Simulation summary

## MgAgP (#216)
r²SCAN results
first moment of the normalized magnesium partial phonon density of states: 217 cm^-1
first moment of the normalized silver partial phonon density of states: 72 cm^-1
first moment of the normalized phosphorus partial phonon density of states: 240 cm^-1

## Zr₅Sn₃S (#193)
r²SCAN results
occupation n_3p per S atom: 4.5
occupied S 3p band center relative to the Fermi level: -5.68 eV